{"compound": "ordered Na₀.₅Li₀.₅BC", "space_group": "P-6m2", "system": "superlattice period 4 + 4", "method": "r2SCAN", "mean atomic volume [Å^3/atom]": 8}
{"compound": "LiSm₃SiTe₃S₄", "space_group": "P6₃", "method": "r2SCAN", "enthalpy of formation [eV per atom]": -1.6}
{"compound": "MgZr₆Sn", "space_group": "P-6m2", "method": "r2SCAN", "elastic stiffness constant C11 [GPa]": 156, "elastic stiffness constant C12 [GPa]": 67.6, "elastic stiffness constant C13 [GPa]": 56.2, "elastic stiffness constant C33 [GPa]": 179, "elastic stiffness constant C44 [GPa]": 44.1}
{"compound": "BaGa2Sn", "space_group": "Pnma", "method": "r2SCAN", "real part ε_1 of the complex permittivity for 633 nm light": -1.6, "imaginary dielectric function ε_2(633 nm)": 24}
{"compound": "LaB₂O₄Cl(011)", "space_group": "P-1", "system": "O termination above BO, from the bulk band edges", "method": "r2SCAN", "E_vac − E_CBM [eV]": 2.5}
{"compound": "CuMg₂InS₄", "space_group": "I-42m", "method": "r2SCAN", "maximum e_33 over all directions [C/m2]": 0.31, "piezoelectric coefficient d_33 maximized over crystal orientation [pC/N]": 4.6, "largest shear piezoelectric strain coefficient [pC/N]": 8.8, "absolute value of the hydrostatic piezoelectric modulus d_h [pC/N]": 0.0, "largest longitudinal piezoelectric voltage constant [mV m/N]": 63.4, "largest electromechanical coupling k_t² [%]": 1.2}
{"compound": "MgZnAsI", "space_group": "P-3m1", "system": "temperature: 900, bands: hse06, carriers: electrons, doping: 19", "method": "phonons at Γ and the response to a field (r2SCAN)", "static dielectric constant used in AMSET": 14.8, "effective PO phonon energy ħω_PO [meV]": 30}
{"compound": "KLi₂P", "space_group": "R3m", "method": "PET-OMat-S+D3(BJ) (machine-learned potential)", "mean atomic volume [Å^3/atom]": 22}
{"compound": "ordered Sb₂Se₀.₇₅S₂.₂₅", "space_group": "P-1", "system": "neutral Sb vacancy defect, 2i, frac. coords. 0.11 0.33 0.97, μ_Sb at the Sb-rich limit", "method": "r2SCAN+rVV10", "unrelaxed formation energy E_f [eV]": 3.73, "change in net magnetic moment [μ_B]": 1}
{"compound": "Hf2PdPt3", "space_group": "Pmc21", "method": "r2SCAN", "enthalpy of formation [eV per atom]": -1.1}
{"compound": "Ho₂Mo₂C₃", "space_group": "C2/m", "method": "r2SCAN", "hyperbolic bandwidth [eV]": 0.00, "average interband ε₂ between 800 and 2500 nm": 33}
{"compound": "ordered LaAg₂Ga₀.₅Al₁.₅", "space_group": "P-4m2", "method": "r2SCAN", "intraband plasma frequency [eV]": 4.73, "root mean square (RMS) electron velocity on the Fermi surface [×10⁵ m/s]": 5.49, "product of resistivity and mean free path [×10⁻¹⁶ Ω m²]": 13.0, "ħω_p,min [eV]": 3.70, "maximum plasma frequency [eV]": 5.16, "ρλ along the most favorable axis [×10⁻¹⁶ Ω m²]": 11.0}
{"compound": "LuThPd₂", "space_group": "Amm2", "method": "r2SCAN", "worst-axis resistivity scaling figure of merit ρ_0 × λ [×10⁻¹⁶ Ω m²]": 17.9}
{"compound": "L12 Mn₃Ir", "space_group": "Pm-3m", "system": "Si in dilute solid solution", "method": "r2SCAN", "remark": "it replaces Mn; with a chemical potential of -0.23 eV for the replaced atom", "E_sol relative to the pure solute element [eV]": -0.54}
{"compound": "Ni₅Ir₄", "space_group": "I4/mmm", "method": "r2SCAN", "B_0 [GPa]": 275}
{"compound": "GaGe14Sb", "space_group": "F-43m", "system": "(211) surface", "method": "r2SCAN", "surface energy γ [J/m^2]": 1.0}
{"compound": "Y₂IrB₆", "space_group": "Pbam", "method": "r2SCAN", "elastic stiffness constant C11 [GPa]": 414, "elastic stiffness constant C12 [GPa]": 75.3, "elastic stiffness constant C13 [GPa]": 124, "elastic stiffness constant C22 [GPa]": 481, "elastic stiffness constant C23 [GPa]": 93.4, "elastic stiffness constant C33 [GPa]": 386}
{"compound": "SrNpVO₆", "space_group": "P312", "method": "r2SCAN", "nearest-neighbour V–O distance [Å]": 1.93, "nearest-neighbour Np–O distance [Å]": 2.06, "nearest-neighbour Sr–O distance [Å]": 2.54}
{"compound": "SrZr₀.₁₂₅Hf₀.₈₇₅O₃", "space_group": "Pnma", "system": "random mixed crystal", "method": "r2SCAN", "average Zr–O bond length [Å]": 2.10, "average Hf–O bond length [Å]": 2.08}
{"compound": "ordered InAs₀.₃₇₅Sb₀.₆₂₅", "space_group": "R3m", "method": "PBEsol", "mean atomic volume [Å^3/atom]": 32}
{"compound": "Lu₆Co₁₉Ru₄", "space_group": "F-43m", "system": "double counting: fixed, kelvin: 600", "method": "PBEsol+DMFT at 600 K with a fixed double counting", "smaller of the magnetic-ion shares of the valence and conduction band edge states in DMFT, taken as 0 when no gap exists or a wide band sets it [%]": 0.00}
{"compound": "ordered W₀.₇₅Mo₀.₂₅Te₀.₅Se₁.₅", "space_group": "P3m1", "method": "r2SCAN+rVV10", "B/G": 1.35, "speed of longitudinal sound waves [km s⁻¹]": 3.34, "transverse wave speed c_T [km s⁻¹]": 2.04, "average acoustic velocity [km s⁻¹]": 2.25, "θ_D [K]": 240, "minimum lattice thermal conductivity [W/(m K)]": 0.53}
{"compound": "Au2SnS3", "space_group": "Cmc21", "system": "holes", "method": "HSE06+SOC", "Seebeck coefficient at 900 K and a carrier concentration of 1e+18 cm⁻³ [uV/K]": 624, "Seebeck coefficient at 900 K and a carrier concentration of 1e+19 cm⁻³ [uV/K]": 427, "Seebeck coefficient at 900 K and a carrier concentration of 1e+20 cm⁻³ [uV/K]": 236, "Seebeck coefficient at 900 K and a carrier concentration of 1e+21 cm⁻³ [uV/K]": 92}
{"compound": "Ca₂ScO₃", "space_group": "Immm", "method": "MACE-MPA-0 (machine-learned potential)", "lowest Γ-point phonon frequency excluding acoustic modes (imaginary reported as negative) [cm^-1]": 123.2}